First-principles data

Crystal, Space group, Theory, Average Bader volume per Sc atom [Å3], Average Bader volume per Ni atom [Å3], Average Bader volume per Rh atom [Å3], Average Bader volume per Cu atom [Å3]
Sc4Ni2RhCu, "R-3m, #166", r2SCAN, 10.8, 20.5, 24.7, 20.6